First-principles data

Task: estimate the DFT (PBEsol) result for CaMg₃ (space group Pm-3m).
Answer: unit cell volume 105.8 Å³ and number of formula units Z 1

Task: estimate the r2SCAN+U+rVV10 result for nickel(II) tungstate (NiWO₄) (space group P2/c).
Answer: unit cell volume (12 atoms) 127.3 Å³ and volume per atom 10.61 Å³

Task: estimate the r2SCAN+rVV10 result for gadolinium oxybromide (GdOBr) (space group P4/nmm).
Answer: cell volume 122.0 Å³, number of formula units Z 2 and volume per atom 20.34 Å³

Q: What does MACE-MPA-0 (machine-learned potential) give for Zn₄SSe₂Te (space group I-42m)?
A: The unit cell volume is 386.5 Å³, the number of formula units Z is 2 and the volume per atom is 24.16 Å³.